the anti-anatase-type Mo₂N (101)/Sb (0001) interface was studied in r²SCAN+rVV10, where its separation work equals 1.21 J/m2, its interfacial work of adhesion (bounded above by 2γ of the metal) equals 0.601 J/m2, its equilibrium contact angle equals 0 ° and its interface distance d_int equals 2.25 Å.
Within DFT-HSE06, Sc₂(CHN₂)(CH₂O₂N)(OH)₂F₂ (P1, no. 1) is found to have an enthalpy of formation of -1.6 eV atom⁻¹.
Within SevenNet-l3i5 (machine-learned potential), Mg₃Cu₂O₅ (Immm, no. 71) is found to have an atomic volume of 10 Å³ per atom.
La₄AuZn₃ (P4/mmm, no. 123) was studied in DFT-r2SCAN, where its Zn 3d electron count per atom (filled states) equals 9.9 and its band center ε_3d − EF of occupied Zn states equals -7.17 eV.
Within DFT-r2SCAN, Sr₃Ni₄Sn₄ (Immm, no. 71) is found to have a Ni 3d electron count per atom (filled states) of 9.0, a band center ε_3d − EF of occupied Ni states of -1.46 eV, a Sn 5s electron count per atom (filled states) of 1.6, a band center ε_5s − EF of occupied Sn states of -7.53 eV, a Sn 5p electron count per atom (filled states) of 3.4 and a band center ε_5p − EF of occupied Sn states of -2.40 eV.
Substitutional vanadium on the bismuth site in tetragonal bismuth oxychloride was studied in DD-RSH-CAM (remark: further charges may be stable), where its (+2/+1) charge transition level above the VBM equals 0.62 eV, its (+2/+1) charge transition level below the CBM equals 3.44 eV, its (+1/0) charge transition level above the VBM equals 1.13 eV, its (+1/0) charge transition level below the CBM equals 2.93 eV and its (0/−1) charge transition level above the VBM equals 3.01 eV.
FeB-type hafnium monosilicide was studied in MACE-MPA-0 (machine-learned potential), where its G_VRH equals 104.3 GPa, its Young's modulus E in the Hill approximation equals 257.1 GPa, its Poisson's ratio (Voigt–Reuss–Hill average) equals 0.233, its polycrystalline longitudinal elastic wave velocity vl equals 5.451 km s⁻¹, its polycrystalline shear wave velocity equals 3.217 km s⁻¹ and its Debye temperature from elastic constants equals 412.5 K.
Within r²SCAN+rVV10 shifted to the HSE06 gap, Ag₂SiF₇ (C2/c, no. 15) is found to have a n(0) of 2.24, an electronic part of the relative permittivity (εel) of 5.00, an index of refraction at 589 nm of 1.42, a birefringence Δn at long wavelengths of 0.914, a birefringence at 589 nm of 1.093 and an absorption threshold for vertical transitions at α = 1 μm⁻¹ of 1.34 eV.
Within DFT-r2SCAN, amorphous Si59Ta23Sc18 oxynitride with 25% N (remark: a learned potential made the glass) is found to have an energy of formation of -2.510 eV atom⁻¹.
a RuAl (111)/ScAl₃N₄ (010) [wurtzite (11-20)] junction was studied in r²SCAN+rVV10, where its shortest interfacial contact distance equals 1.95 Å and its interfacial dipole energy equals 1.25 eV.
C23H14Br2O (P-1) was studied in r²SCAN with spin–orbit coupling, where its spin splitting of the valence band equals 0.00 meV, its VB spin-splitting coefficient α equals 0.00 eV Å, its CB spin splitting equals 0.00 meV and its conduction-band spin-splitting coefficient α equals 0.00 eV Å.
Ba₂SiSe₅ (Cm, no. 8) was studied in r²SCAN+rVV10 and r²SCAN, where its elastic constant C46 equals -2.0 GPa.
Within DFT-HSE06, BaY₆Si₃B₆O₂₄F₂ (P3m1, no. 156) is found to have a calculated band gap of 7.1 eV.
Within PBE0, substitutional nitrogen on the oxygen site neighboring sodium in an interstitial position in quartz (silica) (P3₂21, no. 154) is found to have a (+1/0) charge transition level above the VBM of 2.95 eV.
Within r²SCAN+U, Mn₂Ge₂O₇ (C2/m, no. 12) is found to have an electron effective mass along a direction 2° from [100] of 1.8 mₑ, an effective electron mass in the b direction of 8.5 mₑ and an electron effective mass at 2° from the normal to the ab plane of 45 mₑ.
Within rVV10, CuScSe2 (Pmm2) (at 0.5 GPa) is found to have a frequency of the lowest Γ-point optical mode (negative values denote imaginary frequencies) of 109.5 cm⁻¹.
Within DFT-r2SCAN, K₂LuIO₆ (Fm3̄m, no. 225) is found to have a calculated smallest same-k valence-to-conduction gap with SOC of 2.87 eV.
Within r²SCAN+rVV10, Sr₂SiTe₂S₂ (P2₁/m, no. 11) (at T = 600 K) is found to have a phonon frequency at 50% of cumulative κ_lat (grain size 100 nm) of 36 cm⁻¹ and a phonon frequency at 90% of cumulative κ_lat (grain size 100 nm) of 150 cm⁻¹.
Ba₃HfSn₂O₉ (P4/mmm, no. 123) was studied in DFT-r2SCAN, where its atomic volume equals 14 Å³ per atom.
Within r²SCAN+rVV10, silicon monoselenide (SiSe) (Cmc2₁, no. 36) is found to have a distance to the convex hull of 47 meV/atom, a cohesive energy Ec of 4.09 eV atom⁻¹ and a density of 3.64 g/cm3.
Within DFT-r2SCAN, Ba₂Ru₃O₁₀ (C2/m, no. 12) is found to have an elastic constant C46 of -19.2 GPa.
Within DFT-PBEsol, Cu₂GeSSe₂ (Cmc2₁, no. 36) ((010)-plane biaxial strain: +2.4%) is found to have a frequency of the lowest Γ-point optical mode (negative values denote imaginary frequencies) of 54.42 cm⁻¹.
A neutral S-on-Cd antisite (next to 1 S and 3 Se) in Cd5ZnS2Se4 (P31m) (36-atom cell, from the pure elements) was studied in WC (remark: doubtful: it includes the strain energy of another functional's geometry), where its energy of formation equals 3.3 eV.
Within r²SCAN with HSE06 band edges, Mg on Na's site in Rb2NaAl6F21 (C2) (in the growth that favours it most) (remark: further charges may be stable; By its imaginary polar vibration the perfect crystal would distort at 0 K, and these numbers are for the undistorted form) is found to have a formation energy ΔEf with the Fermi level at the center of the bandgap of -2.01 eV.
Within DFT-r2SCAN, Ce8VS17 (C2/m) is found to have a magnetic moment of 0.1 Bohr magnetons per atom.
LiRhF₆ (R3̄, no. 148) was studied in DFT-r2SCAN, where its B/G ratio equals 1.19, its longitudinal wave speed cL equals 3.47 km s⁻¹, its transverse speed of sound equals 2.18 km s⁻¹, its average elastic wave velocity vm equals 2.40 km s⁻¹, its T_Debye equals 313 K and its glass limit of κ_lat equals 0.83 W/mK.
Within DFT-HSE06, BaPt₂Sb₂ (P4/nmm, no. 129) is found to have a calculated band gap of 0.0 eV. Experimentally, it has a band gap of 0 eV (CaBe2Ge2 type, a metal, no gap).
ZnSb3O8 (Immm) was studied in DFT-r2SCAN, where its magnetic moment equals 0.0 Bohr magnetons per atom.
Within r²SCAN with HSE06's shift, amorphous Sb₄₀Ge₂₈Te₃₂ (remark: a learned potential made the glass) is found to have an index of refraction at 1550 nm of 5.635.
Within DFT-r2SCAN, Sc5MgAg4 (P4/mmm) is found to have an unscreened intraband plasma energy of 4.53 eV, a lowest bare plasma energy over all polarisations of 4.06 eV, a lowest volume plasmon energy Ep of 11.20 eV, a −ε1/ε2 at 633 nm of 0.35, an opaque-surface solar absorptance α_sol of 43 % and a visible light transmittance of a 10 nm film of 44 %.
Within DFT-PBEsol, Cs₂HfBr₂I₄ (C2/m, no. 12) (remark: doubtful) is found to have a hole eff. mass (directional harmonic avg.) of 0.802 mₑ.
WNi₆Al (P4/mmm, no. 123) was studied in DFT-r2SCAN, where its unscreened intraband plasma energy equals 2.69 eV, its lowest bare plasma energy over all polarisations equals 2.13 eV, its lowest volume plasmon energy Ep equals 18.29 eV, its −ε1/ε2 at 633 nm equals 0.24, its opaque-surface solar absorptance α_sol equals 36 % and its visible light transmittance of a 10 nm film equals 14 %.